[r2SCAN+rVV10] CsY(SeO3)Cl2 (space group P21/c): conventional cell volume = 788.8 Å³, number of formula units Z = 4
[PBEsol] Ge4S5Te3 (space group Cm): conventional cell volume = 520.2 Å³, number of formula units Z = 2
[PET-OMat-S (machine-learned potential)] W2Si (space group I4/mcm): conventional cell volume (Z = 4) = 176.7 Å³
[r2SCAN+U] Tl3MnO3 (space group P-1): conventional cell volume (14 atoms) = 294.8 Å³, volume per atom = 21.06 Å³
[r2SCAN+U] MnInAlF6 (space group P312): conventional cell volume = 144.1 Å³, number of formula units Z = 1, volume per atom = 16.01 Å³
[HSE12] Zr2Fe2Al (space group Immm): conventional cell volume (10 atoms) = 159.2 Å³
[r2SCAN+D3(BJ)] BaMgNH (space group P63mc): conventional cell volume = 140.5 Å³, number of formula units Z = 2
[r2SCAN] KCuP3 (space group Cmmm): conventional cell volume (20 atoms) = 529.2 Å³, volume per atom = 26.46 Å³
[r2SCAN] Ti2Ta4Nb5 (space group P-1): conventional cell volume (Z = 1) = 196.4 Å³
[PBEsol] Ag2InBi2 (space group P21/m): conventional cell volume = 250.4 Å³, number of formula units Z = 2, volume per atom = 25.04 Å³
[PBEsol] GeSi2 (space group C2/m): conventional cell volume = 251.8 Å³, number of atoms in the cell = 12
[mBEEF] Ti4NiPd (space group P4/mmm): conventional cell volume (6 atoms) = 90.53 Å³
[PBEsol] ScAuZn (space group P-62m): conventional cell volume (Z = 3) = 157.4 Å³
[r2SCAN] VNiGa (space group P4mm): conventional cell volume = 75.96 Å³, number of atoms in the cell = 6
[PBEsol] Mo4Al3 (space group Fmmm): conventional cell volume (Z = 4) = 420.3 Å³
[PET-MAD-S 1.6 (machine-learned potential)] BeZn5Se2Te4 (space group P3m1): conventional cell volume = 307.6 Å³, number of formula units Z = 1
[PBE] DyIr2B (space group P6222): conventional cell volume (Z = 3) = 190.2 Å³
[PBEsol] TiVMoSi6 (space group P2): conventional cell volume (9 atoms) = 118.5 Å³, volume per atom = 13.17 Å³
[PBE] Cs2Sc2SnS6 (space group P-31m): conventional cell volume (Z = 1) = 312.9 Å³
[PBEsol] Ta2Mn7FeCd2 (space group Pm): conventional cell volume (12 atoms) = 153.9 Å³
[PBEsol] Zr2Nb3C2N3 (space group R3m): conventional cell volume (hexagonal axes) = 337.6 Å³, number of atoms in the cell = 30
[r2SCAN] BaWS4 (space group I41/a): conventional cell volume = 692.6 Å³, number of atoms in the cell = 24
[PBE] YLuN2 (space group P4/mmm): conventional cell volume (4 atoms) = 56.11 Å³
[r2SCAN+rVV10] NaSr2GdTe4 (space group I-4m2): conventional cell volume (Z = 2) = 544.2 Å³
[Stillinger-Weber (force field)] ordered HgS0.25Se0.5Te0.25 (space group I-42m): conventional cell volume (16 atoms) = 457.9 Å³
[PET-MAD-S 1.6+D3(BJ) (machine-learned potential)] LiLuS2 (space group I41/amd): conventional cell volume = 303.3 Å³, number of atoms in the cell = 16, volume per atom = 18.95 Å³
[PBEsol] ordered Zr0.5Ti0.5Se2 (space group P-4m2): conventional cell volume (6 atoms) = 131.6 Å³
[MACE-MPA-0 (machine-learned potential)] Mo4Rh8CoNi3 (space group Cm): conventional cell volume = 436.5 Å³, number of atoms in the cell = 32
[r2SCAN+rVV10] YTe3 (space group Cmcm): conventional cell volume (Z = 4) = 479.8 Å³
[LDA] Hf2GaC (space group P63/mmc): conventional cell volume = 124.3 Å³, number of formula units Z = 2, volume per atom = 15.54 Å³
[r2SCAN+rVV10] KRu4Ga2Al3 (space group P4/nmm): conventional cell volume (20 atoms) = 380.4 Å³
[r2SCAN] ScWB3 (space group Cmcm): conventional cell volume = 198.6 Å³, number of atoms in the cell = 20, volume per atom = 9.930 Å³